DFT results

Compound  Space group  Case  Method  Result  observed
Zr5As2Te4  C2/m  -  r2SCAN+rVV10, harmonic  upper edge divided by lower edge of the lowest-frequency gap in the r2SCAN phonon spectrum (set to 1 without a gap) 1.14; ZPVE (r²SCAN) 26.9 meV atom⁻¹; harmonic vibrational entropy at 298 K from r2SCAN 408 J/(mol K)  -
Cu2SiTe2Se  Cmc21  -  r2SCAN, harmonic  upper edge divided by lower edge of the lowest-frequency gap in the r2SCAN phonon spectrum (set to 1 without a gap) 1.42; ZPVE (r²SCAN) 29.1 meV atom⁻¹; harmonic vibrational entropy at 298 K from r2SCAN 223.2 J/(mol K)  -
Pb4SnTe5  R-3m  -  r2SCAN+rVV10, harmonic  upper edge divided by lower edge of the lowest-frequency gap in the r2SCAN phonon spectrum (set to 1 without a gap) 1; ZPVE (r²SCAN) 13.3 meV atom⁻¹; harmonic vibrational entropy at 298 K from r2SCAN 533 J/(mol K)  -
ZrSnO4  P2/c  -  r2SCAN, harmonic  upper edge divided by lower edge of the lowest-frequency gap in the r2SCAN phonon spectrum (set to 1 without a gap) 1; ZPVE (r²SCAN) 68.8 meV atom⁻¹; harmonic vibrational entropy at 298 K from r2SCAN 108.0 J/(mol K); volumetric lattice heat capacity CV/V at 298 K from r2SCAN harmonic phonons 2.559 MJ/(m³·K)  -
PdCd7Si8As4P12  P1  -  r2SCAN, harmonic  upper edge divided by lower edge of the lowest-frequency gap in the r2SCAN phonon spectrum (set to 1 without a gap) 1.04; ZPVE (r²SCAN) 45.7 meV atom⁻¹; harmonic vibrational entropy at 298 K from r2SCAN 896 J/(mol K)  -
La3YO6  R-3  -  r2SCAN, harmonic  upper edge divided by lower edge of the lowest-frequency gap in the r2SCAN phonon spectrum (set to 1 without a gap) 1.09; ZPVE (r²SCAN) 49.9 meV atom⁻¹; harmonic vibrational entropy at 298 K from r2SCAN 243 J/(mol K)  -
MgZr12Al3  Im-3m  -  r2SCAN, harmonic  upper edge divided by lower edge of the lowest-frequency gap in the r2SCAN phonon spectrum (set to 1 without a gap) 1.17; ZPVE (r²SCAN) 31.3 meV atom⁻¹; harmonic vibrational entropy at 298 K from r2SCAN 523 J/(mol K)  -
rutile hafnium dioxide (HfO2)  -  -  r2SCAN, harmonic  upper edge divided by lower edge of the lowest-frequency gap in the r2SCAN phonon spectrum (set to 1 without a gap) 1.04; ZPVE (r²SCAN) 65.0 meV atom⁻¹; harmonic vibrational entropy at 298 K from r2SCAN 61.2 J/(mol K)  HfO2 (monoclinic, P21/c): standard entropy = 59.4 J/(mol K) (298 K)
ScZn3  P63/mmc  -  r2SCAN+rVV10, harmonic  upper edge divided by lower edge of the lowest-frequency gap in the r2SCAN phonon spectrum (set to 1 without a gap) 1.14; ZPVE (r²SCAN) 28.4 meV atom⁻¹; harmonic vibrational entropy at 298 K from r2SCAN 141.2 J/(mol K)  -
Hf2Te  C2/m  -  r2SCAN, harmonic  upper edge divided by lower edge of the lowest-frequency gap in the r2SCAN phonon spectrum (set to 1 without a gap) 1; ZPVE (r²SCAN) 21.7 meV atom⁻¹; harmonic vibrational entropy at 298 K from r2SCAN 123.6 J/(mol K)  -
CsMg4B3N6  P-1  element: Cs  r2SCAN, harmonic  upper edge divided by lower edge of the lowest-frequency gap in the r2SCAN phonon spectrum (set to 1 without a gap) 1.08; ZPVE (r²SCAN) 94.0 meV atom⁻¹; harmonic vibrational entropy at 298 K from r2SCAN 246 J/(mol K); average vibrational frequency of Cs (r2SCAN) 62 cm-1; r²SCAN average force constant of cesium 39 N/m; 1D u_rms(Cs) at 0 K (r2SCAN) 0.0513 Å  -
K2ThCl6  P-62m  -  r2SCAN+rVV10, harmonic  upper edge divided by lower edge of the lowest-frequency gap in the r2SCAN phonon spectrum (set to 1 without a gap) 1; ZPVE (r²SCAN) 27.5 meV atom⁻¹; harmonic vibrational entropy at 298 K from r2SCAN 330.3 J/(mol K)  -
Li2Zn(CO3)2  R-3  -  r2SCAN+rVV10, harmonic  upper edge divided by lower edge of the lowest-frequency gap in the r2SCAN phonon spectrum (set to 1 without a gap) 1.39; ZPVE (r²SCAN) 102.8 meV atom⁻¹; harmonic vibrational entropy at 298 K from r2SCAN 170 J/(mol K)  -
Ca2Pd2In  C2/c  -  r2SCAN, harmonic  upper edge divided by lower edge of the lowest-frequency gap in the r2SCAN phonon spectrum (set to 1 without a gap) 1; ZPVE (r²SCAN) 23.4 meV atom⁻¹; harmonic vibrational entropy at 298 K from r2SCAN 199.0 J/(mol K)  -
Al2Ta6O11  P-3m1  -  r2SCAN, harmonic  upper edge divided by lower edge of the lowest-frequency gap in the r2SCAN phonon spectrum (set to 1 without a gap) 1.03; ZPVE (r²SCAN) 71.4 meV atom⁻¹; harmonic vibrational entropy at 298 K from r2SCAN 331 J/(mol K)  -
Zn4O3S  Pmn21  -  r2SCAN, harmonic  upper edge divided by lower edge of the lowest-frequency gap in the r2SCAN phonon spectrum (set to 1 without a gap) 1.15; ZPVE (r²SCAN) 53.2 meV atom⁻¹; harmonic vibrational entropy at 298 K from r2SCAN 192.0 J/(mol K)  -
Mo3C2  C2/m  -  r2SCAN, harmonic  upper edge divided by lower edge of the lowest-frequency gap in the r2SCAN phonon spectrum (set to 1 without a gap) 1.05; ZPVE (r²SCAN) 63.4 meV atom⁻¹; harmonic vibrational entropy at 298 K from r2SCAN 106.5 J/(mol K)  -
Ti2Sn3O10  Cmm2  -  r2SCAN, harmonic  upper edge divided by lower edge of the lowest-frequency gap in the r2SCAN phonon spectrum (set to 1 without a gap) 1; ZPVE (r²SCAN) 71.2 meV atom⁻¹; harmonic vibrational entropy at 298 K from r2SCAN 258 J/(mol K)  -
TeSO4  Cc  -  r2SCAN, harmonic  upper edge divided by lower edge of the lowest-frequency gap in the r2SCAN phonon spectrum (set to 1 without a gap) 1.07; ZPVE (r²SCAN) 72.4 meV atom⁻¹; harmonic vibrational entropy at 298 K from r2SCAN 132.6 J/(mol K)  -
Sr3Ca3CuNi4O15  P1  -  harmonic phonons (r2SCAN, with PBEsol+U's Born charges)  upper edge divided by lower edge of the lowest-frequency gap in the r2SCAN phonon spectrum (set to 1 without a gap) 1.02; ZPVE (r²SCAN) 64.6 meV atom⁻¹; harmonic vibrational entropy at 298 K from r2SCAN 515 J/(mol K); lattice specific heat at 298 K in the harmonic approximation (r2SCAN) 502 J/(mol K)  -
CsSc7Ir6Pt2Al3Te2  Pmmm  -  r2SCAN, harmonic  upper edge divided by lower edge of the lowest-frequency gap in the r2SCAN phonon spectrum (set to 1 without a gap) 1; ZPVE (r²SCAN) 32.5 meV atom⁻¹; harmonic vibrational entropy at 298 K from r2SCAN 710 J/(mol K)  -
Zr6Pb2O  P4/mnc  -  r2SCAN, harmonic  upper edge divided by lower edge of the lowest-frequency gap in the r2SCAN phonon spectrum (set to 1 without a gap) 1.31; ZPVE (r²SCAN) 29.6 meV atom⁻¹; harmonic vibrational entropy at 298 K from r2SCAN 323.1 J/(mol K)  -
TiGe2O6  C2/c  -  r2SCAN, harmonic  upper edge divided by lower edge of the lowest-frequency gap in the r2SCAN phonon spectrum (set to 1 without a gap) 1.1; ZPVE (r²SCAN) 78.4 meV atom⁻¹; harmonic vibrational entropy at 298 K from r2SCAN 160.2 J/(mol K)  -
Ta2W2As  P4mm  -  r2SCAN, harmonic  upper edge divided by lower edge of the lowest-frequency gap in the r2SCAN phonon spectrum (set to 1 without a gap) 1; ZPVE (r²SCAN) 30.2 meV atom⁻¹; harmonic vibrational entropy at 298 K from r2SCAN 164.5 J/(mol K)  -
Na2AlRhO4  C2/m  -  r2SCAN, harmonic  upper edge divided by lower edge of the lowest-frequency gap in the r2SCAN phonon spectrum (set to 1 without a gap) 1; ZPVE (r²SCAN) 71.0 meV atom⁻¹; harmonic vibrational entropy at 298 K from r2SCAN 126.4 J/(mol K)  -
RbZr2SeS3  Cmcm  -  r2SCAN+rVV10, harmonic  upper edge divided by lower edge of the lowest-frequency gap in the r2SCAN phonon spectrum (set to 1 without a gap) 1.15; ZPVE (r²SCAN) 32.4 meV atom⁻¹; harmonic vibrational entropy at 298 K from r2SCAN 242.2 J/(mol K)  -
magnesia (MgO)  P6_3/mmc  -  r2SCAN, harmonic  upper edge divided by lower edge of the lowest-frequency gap in the r2SCAN phonon spectrum (set to 1 without a gap) 1; ZPVE (r²SCAN) 74.4 meV atom⁻¹; harmonic vibrational entropy at 298 K from r2SCAN 27.0 J/(mol K); volumetric lattice heat capacity CV/V at 298 K from r2SCAN harmonic phonons 3.26 MJ/(m³·K)  MgO (cubic, Fm-3m): standard entropy = 27 J/(mol K)
TiTa2W2B4C3  P-6m2  -  r2SCAN, harmonic  upper edge divided by lower edge of the lowest-frequency gap in the r2SCAN phonon spectrum (set to 1 without a gap) 1.32; ZPVE (r²SCAN) 88.4 meV atom⁻¹; harmonic vibrational entropy at 298 K from r2SCAN 169 J/(mol K)  -
W4Se5S3  R3m  -  r2SCAN+rVV10, harmonic  upper edge divided by lower edge of the lowest-frequency gap in the r2SCAN phonon spectrum (set to 1 without a gap) 1.22; ZPVE (r²SCAN) 41.7 meV atom⁻¹; harmonic vibrational entropy at 298 K from r2SCAN 329 J/(mol K)  -
Mg2Pt3O8  C2/m  -  r2SCAN, harmonic  upper edge divided by lower edge of the lowest-frequency gap in the r2SCAN phonon spectrum (set to 1 without a gap) 1.02; ZPVE (r²SCAN) 74.7 meV atom⁻¹; harmonic vibrational entropy at 298 K from r2SCAN 214 J/(mol K)  -
AgAl3Sb2Te2  P-4m2  element: Ag  r2SCAN+rVV10, harmonic  upper edge divided by lower edge of the lowest-frequency gap in the r2SCAN phonon spectrum (set to 1 without a gap) 1.7; ZPVE (r²SCAN) 31.8 meV atom⁻¹; harmonic vibrational entropy at 298 K from r2SCAN 296.0 J/(mol K); average vibrational frequency of Ag (r2SCAN) 81 cm-1; r²SCAN average force constant of silver 55 N/m; 1D u_rms(Ag) at 0 K (r2SCAN) 0.0531 Å  -
magnesium metastannate (MgSnO3)  R3c  -  r2SCAN, harmonic  upper edge divided by lower edge of the lowest-frequency gap in the r2SCAN phonon spectrum (set to 1 without a gap) 1.16; ZPVE (r²SCAN) 71.7 meV atom⁻¹; harmonic vibrational entropy at 298 K from r2SCAN 80.0 J/(mol K)  -